Simulation summary

Sm₃AgN [Pm3̄m]
functional: r²SCAN
remark: 4f moments left out
net magnetic moment: 0.00 μB per formula unit

monoclinic GaV<sub>2</sub>O<sub>6</sub> [C2/m]
functional: WC
remark: another spin order may be lower
net magnetic moment: 0.99 μB per formula unit

orthorhombic IrRu<sub>2</sub>Cr [Pnma]
functional: r²SCAN
net magnetic moment: 0.00 μB per formula unit

cubic Cd<sub>12</sub>V [Im-3]
functional: LDA
remark: another spin order may be lower
net magnetic moment: 2.26 μB per formula unit